Formula, Symmetry, Case, Theory, Result
rhombohedral InAl3(BO3)4, "R32, #155", -, r2SCAN, molar heat capacity at constant volume at 50 K 18 J/(mol K); molar heat capacity at constant volume at 100 K 76 J/(mol K); molar heat capacity at constant volume at 200 K 204 J/(mol K); molar heat capacity at constant volume at 298 K 288 J/(mol K); molar heat capacity at constant volume at 600 K 412 J/(mol K); molar heat capacity at constant volume at 1000 K 462 J/(mol K)
RhAl, P4/mmm, on the lattice of AgAl, PBEsol+DMFT, electronic specific heat coefficient 3.472 mJ/(mol K²)